Calculated properties

Crystal; Symmetry; Case; Theory; Result
RbMgNpBr6; P-31c; 237Np Mössbauer spectrum; r2SCAN; δ(Np) relative to NpAl2 29 mm/s
RbLiNpSe3; Cmcm; 237Np Mössbauer spectrum; r²SCAN+rVV10; δ(Np) relative to NpAl2 0.00 mm/s
Rb4AgNp3O12; Im-3m; 237Np Mössbauer spectrum; r2SCAN; δ(Np) relative to NpAl2 -62 mm/s
Rb3La3NpSe8; R-3m; 237Np Mössbauer spectrum; r²SCAN+rVV10; δ(Np) relative to NpAl2 0.00 mm/s
BaSr3Np2N6; C2/m; 237Np Mössbauer spectrum; r2SCAN; δ(Np) relative to NpAl2 -25 mm/s
NpSbTe4; C2/m; 237Np Mössbauer spectrum; r²SCAN+rVV10; δ(Np) relative to NpAl2 1 mm/s
Cs2RbNp3O12; R-3m; 237Np Mössbauer spectrum; r2SCAN; "δ(Np) relative to NpAl2 -80 mm/s; nuclear quadrupole coupling constant of neptunium 221.70 mm/s; principal component of the electric field gradient at the neptunium site 113 ×10²¹ V/m²; electric field gradient asymmetry η at the neptunium nucleus 0.13"
TlCoNpS3; Cmcm; 237Np Mössbauer spectrum; r2SCAN; δ(Np) relative to NpAl2 3 mm/s